Simulation summary

| compound | space group | theory | result |
|---|---|---|---|
| GdHg23Cd8PS31 | No. 8 | r2SCAN+rVV10 | unit cell volume (128 atoms) 3270 Å³ |
| hafnium tungsten nitride (HfW2N) | No. 129 | OFR2 | unit cell volume (8 atoms) 109.7 Å³ |
| In4Ga2As3Sb3 | No. 156 | Hartree-Fock+SOC | unit cell volume (Z = 1) 370.5 Å³; volume per atom 30.88 Å³ |
| Ta-Os-Ru compound Ta2OsRu | No. 5 | r2SCAN | unit cell volume (Z = 2) 128.3 Å³ |
| W-Pt-Al compound W2PtAl5 | No. 123 | PBEsol | unit cell volume (Z = 1) 120.3 Å³ |
| Mg3Se2S | Cmc21 | PBEsol | unit cell volume 596.7 Å³; number of formula units Z 4 |
| Ni2SiP | No. 26 | r2SCAN | unit cell volume 95.84 Å³; number of atoms in the cell 8; volume per atom 11.98 Å³ |
| Ca-Y-Zn compound CaY2Zn2 | No. 127 | PET-OMAD-S (machine-learned potential) | unit cell volume (Z = 2) 248.3 Å³ |
| Ti-Pt-Cu-Al compound Ti2PtCuAl2 | No. 187 | PBEsol | unit cell volume 88.25 Å³; number of atoms in the cell 6 |
| Na2CdBr4 | Cmmm | vdW-DF-C09 | unit cell volume 398.5 Å³; number of atoms in the cell 14 |
| W-Mo-Cr compound WMo2Cr | No. 216 | HSE06 | unit cell volume (Z = 4) 232.1 Å³ |
| 1T-TiS2 | P-3m1 | revPBE+D3 | unit cell volume (Z = 1) 51.57 Å³; volume per atom 17.19 Å³ |
| Sr2AgO2Cl | No. 166 | r2SCAN | unit cell volume (hexagonal axes) 400.7 Å³; number of formula units Z 3 |
| C14 TiCr2 | P63/mmc | rMS-RPBEl | unit cell volume (12 atoms) 158.2 Å³; volume per atom 13.19 Å³ |
| SbPS4 | No. 20 | r2SCAN | unit cell volume (Z = 4) 636.8 Å³ |
| AlGaAs2 | P3m1 | RPBE | unit cell volume 96.92 Å³; number of formula units Z 1 |
| La6GeTe5 | No. 12 | PBEsol | unit cell volume 773.2 Å³; number of atoms in the cell 24; volume per atom 32.22 Å³ |
| Zn2SnSiN4 | No. 82 | r2SCAN | unit cell volume 188.2 Å³; number of formula units Z 2 |
| hafnium tin nitride (HfSnN2) | No. 166 | r2SCAN+rVV10 | unit cell volume (hexagonal axes, 12 atoms) 166.6 Å³ |
| Zn2MnWS6 | P1 | r2SCAN+rVV10 | unit cell volume 1516 Å³; number of formula units Z 8 |
| LaBiO3 | P21/c | r2SCAN | unit cell volume (20 atoms) 342.1 Å³ |
| cadmium nickel oxide (Cd15NiO16) | No. 229 | HSE06 | unit cell volume (Z = 2) 818.6 Å³ |
| W-Ta-Al compound WTa2Al9 | No. 69 | PBE | unit cell volume 749.9 Å³; number of formula units Z 4 |
| Mn2SeO4F2 | No. 15 | PBE+U | unit cell volume (36 atoms) 429.5 Å³ |